Computed values

* Ba3Y2MoO9 in P-3m1: r2SCAN meta-GGA C11 222 GPa, C12 80.6 GPa, C13 87.0 GPa, C33 217 GPa, C44 81.8 GPa, C14 -22.1 GPa
* Ti2MoSn in P4/mmm, (110) facet, Ti2MoSn-terminated, with Ti2MoSn beneath: r2SCAN meta-GGA E_vac − E_F 4.6 eV
* NiFeSnO4 in Imma: r²SCAN+U shifted to the HSE06 gap index of refraction for a-polarized light (589 nm) 2.04, real part of the refractive index for E ∥ b at 589 nm 2.09, refractive index n in the crystallographic c direction at λ = 589 nm 2.10
* Fe3GaB in C2/m: r2SCAN meta-GGA C11 295 GPa, C12 127 GPa, C13 104 GPa, C22 242 GPa, C23 102 GPa, C33 277 GPa
* Zr2P3S in P4mm: r2SCAN meta-GGA bulk modulus 134 GPa
* CaLaRhAu in Amm2: r2SCAN meta-GGA bare plasma frequency ω_pl 3.66 eV, root-mean-square Fermi velocity 4.79 ×10⁵ m/s, bulk resistivity × electron mean free path 18.9 ×10⁻¹⁶ Ω m², ω_p,min 3.43 eV, ħω_p (max) 3.98 eV, ρ × λ (best axis) 15.6 ×10⁻¹⁶ Ω m²
* fibrous red phosphorus (P), point defect P_i, in the growth that favours it most: r²SCAN+rVV10 with HSE06 band edges defect formation energy ΔH_D,q (q = +2, E_F = E_V) 0.55 eV, defect formation energy ΔH_D,q (q = +1, E_F = E_V) 0.18 eV, defect formation energy ΔH_D,q (q = 0, E_F = E_V) 1.28 eV, defect formation energy ΔH_D,q (q = -1, E_F = E_V) 2.40 eV
* Hf6PtAu in Pm-3: r2SCAN meta-GGA shear modulus μ 52.7 GPa, Young modulus 141 GPa, Poisson's coefficient ν 0.34, volumetric mass density 15.3 g cm⁻³, bulk modulus −V(∂P/∂V) 144 GPa, universal elastic anisotropy index 0.70
* Ce2Te7O17Cl2 in P2/c: r2SCAN meta-GGA average volume of cerium atoms by Bader partitioning 15.3 Å^3, average volume of tellurium atoms by Bader partitioning 19.2 Å^3, average volume of chlorine atoms by Bader partitioning 33.3 Å^3, average volume of oxygen atoms by Bader partitioning 15.2 Å^3
* NiPdAu2Bi6 in P21/c: r²SCAN+rVV10 orbital-resolved DOS at E_F for Ni 3d (eV⁻¹ per Ni atom) 0.43, orbital-resolved DOS at E_F for Pd 4d (eV⁻¹ per Pd atom) 0.24, orbital-resolved DOS at E_F for Au 5d (eV⁻¹ per Au atom) 0.11, orbital-resolved DOS at E_F for Bi 6s (eV⁻¹ per Bi atom) 0.044, orbital-resolved DOS at E_F for Bi 6p (eV⁻¹ per Bi atom) 0.51
* KErO2 in R-3m, at 600 K: r2SCAN meta-GGA median group speed of heat-carrying modes in the direction of best heat conduction 2.4 km s⁻¹, κ-weighted median phonon lifetime for transport along the most conductive direction 3.8 ps
* In0.25Al0.75P/AlAs0.1875P0.8125 on GaAs(110): HSE06+SOC conduction band discontinuity ΔE_c (positive if higher in AlAs0.1875P0.8125) -0.136 eV, valence band discontinuity ΔE_v (positive if higher in In0.25Al0.75P) -0.020 eV, calculated energy gap of In0.25Al0.75P 2.154 eV, calculated energy gap of AlAs0.1875P0.8125 1.998 eV
* kawazulite (Bi2Te2Se), point defect V_Bi^{×}, Bi-rich: r²SCAN+rVV10 (remark: ends as Te on Bi's site beside a vacancy of Te) formation energy E_f 2.4 eV
* Sr3Ni2Ga3 in Cmcm: r2SCAN meta-GGA real part of the dielectric function at 633 nm -5.0, imaginary part of the dielectric constant at a wavelength of 633 nm 12
* MnAlSi in Pnma: r²SCAN+SOC (remark: The undoped crystal's own electrons and holes change the coefficient by 10 μV/K or more up to 10¹⁸ per cm³ at 600 K and up to 10¹⁹ at 900 K, and the second set's often at heavier doping and lower temperature too. Those values, of which some even have their sign reversed, hang on the gap, and on giving electrons and holes the same relaxation time) intrinsic electron or hole concentration at 600 K 1.8e+17 per cm³, intrinsic electron or hole concentration at 900 K 5.4e+18 per cm³
* MnIr4Al3 in Pmmm: r2SCAN meta-GGA orbital-resolved DOS at E_F for Mn 3d (eV⁻¹ per Mn atom) 0.35, orbital-resolved DOS at E_F for Ir 5d (eV⁻¹ per Ir atom) 0.28, orbital-resolved DOS at E_F for Al 3p (eV⁻¹ per Al atom) 0.055